Computed values

PBEsol+DMFT predicts that W₂MoS₂Se₂Te₂ (P3m1) has an electronic specific heat coefficient Cel/T of 1.152 mJ/(mol K²).

PBEsol+DMFT gives CuPtOCl₂ (C2/c) (constrained to the PdPtOCl₂ lattice) an electronic specific heat coefficient Cel/T of 18.525 mJ/(mol K²).

PBEsol+DMFT predicts that TiSnPtTe₆ (Cm) (-3.6% (010) biaxial strain) has an electronic specific heat coefficient Cel/T of 1.917 mJ/(mol K²).

PBEsol+DMFT predicts that Gd₂Pd₆In (P-3m1) has an electronic specific heat coefficient Cel/T of 6.795 mJ/(mol K²).

PBEsol+DMFT predicts that Sr₃RuO₆ (C2/m) (uniaxial ε_[100] = -1.5%, ε⊥ = 0) has an electronic specific heat coefficient Cel/T of 62.59 mJ/(mol K²).

PBEsol+DMFT predicts that Hf₃Ti₅C₄S₂O₂ (Pm) has an electronic specific heat coefficient Cel/T of 11.06 mJ/(mol K²).

PBEsol+DMFT gives CoNiIr₂ (P4/mmm) an electronic specific heat coefficient Cel/T of 24.832 mJ/(mol K²).

PBEsol+DMFT predicts that MgLaNi₂Bi₂ (P-3m1) has an electronic specific heat coefficient Cel/T of 9.450 mJ/(mol K²).

PBEsol+DMFT gives LaFe₄Al₈ (I4/mmm) (-0.75% (001) biaxial strain) an electronic specific heat coefficient Cel/T of 131.7 mJ/(mol K²).

PBEsol+DMFT predicts that Co₂Al₃ (P-3m1) (+2% (11-20) biaxial strain) has an electronic specific heat coefficient Cel/T of 14.255 mJ/(mol K²).

PBEsol+DMFT predicts that Cu₆Pd₂BiSb (P-6m2) has an electronic specific heat coefficient Cel/T of 8.31 mJ/(mol K²).

PBEsol+DMFT predicts that FeNiAs (P-62m) (remark: not the ground state) has an electronic specific heat coefficient Cel/T of 43.38 mJ/(mol K²).